Crystal & Space group & Case & Theory & Remark & Result \\
\hline
monoclinic IrPt$_{3}$B$_{2}$ & C2/m, No. 12 & - & DFT (r2SCAN) & - & average volume of iridium atoms by Bader partitioning 15.9 Å^3; average volume of platinum atoms by Bader partitioning 16.7 Å^3; average volume of boron atoms by Bader partitioning 5.8 Å^3 \\
monoclinic HgCd$_{2}$Te$_{3}$ & Cc, No. 9 & - & r2SCAN+rVV10 shifted to the HSE06 gap & - & theoretical absorption edge offset above E$_{g}$ 0.03 eV; direct absorption edge (α = 10 μm⁻¹) 2.26 eV; direct optical absorption coefficient α at λ = 589 nm 8.2 per μm; photovoltaic efficiency limit of a 0.5 μm film from direct optical transitions 30.0 % \\
tetragonal PtAl$_{4}$Pb & P4/mmm, No. 123 & - & DFT (r2SCAN) & - & ΔH$_{f}$ -0.33 eV per atom \\
tetragonal MgNbPt$_{2}$(110) surface & P4/mmm, No. 123 & 6.1 Å film & MS-PBEl & - & N(E) within ~0.2 eV of E$_{F}$ 0.552 states/eV per atom \\
tetragonal Ac$_{2}$InTe & P4/mmm, No. 123 & - & DFT (r2SCAN) & - & cell volume per atom 39.1 Å³ per atom \\
rhombohedral Sc$_{2}$SbS & R$\bar{3}$m, No. 166 & - & DFT (r2SCAN) & - & ρλ product along the least favorable axis 27.1 ×10⁻¹⁶ Ω m² \\
tetragonal Sr$_{5}$Se$_{4}$S & I4/mmm, No. 139 & free carriers (electrons) & HSE06 with spin–orbit coupling & - & S (600 K, doping 1e+18 cm⁻³) -576 μV/K; S (600 K, doping 1e+19 cm⁻³) -379 μV/K; S (600 K, doping 1e+20 cm⁻³) -191 μV/K; S (600 K, doping 1e+21 cm⁻³) -58 μV/K \\
tetragonal Rb$_{2}$MnCl$_{5}$Br & I4mm, No. 107 & - & DFT (PBEsol) & without LO-TO splitting & top zone-centre optical mode 341 cm-1 \\